Calculated properties

[DFT (r2SCAN)] cesium hexafluoroaurate(V) in #148: optical dielectric constant = 2.44, ε_ion = 1.98, index of refraction (n) = 1.56, linear birefringence = 0.015, reflectivity below the band gap = 0.048, electronic part of the polarisability (α_el) = 11.0 Å³ per formula unit
[hybrid DFT (HSE06)] IrBa2O5 in #62: optical dielectric constant = 5.23, index of refraction (n) = 2.29, linear birefringence = 0.110, reflectivity below the band gap = 0.153, electronic part of the polarisability (α_el) = 16.8 Å³ per formula unit
[r2SCAN+U and HSE06] CrMnF5 in #15: optical dielectric constant = 2.42, ε_ion = 4.83, index of refraction (n) = 1.56, linear birefringence = 0.083, reflectivity below the band gap = 0.047, electronic part of the polarisability (α_el) = 6.94 Å³ per formula unit
[hybrid DFT (HSE06)] Sr4Zr4O11 in P1: optical dielectric constant = 5.06, index of refraction (n) = 2.25, linear birefringence = 0.109, reflectivity below the band gap = 0.148, electronic part of the polarisability (α_el) = 38.2 Å³ per formula unit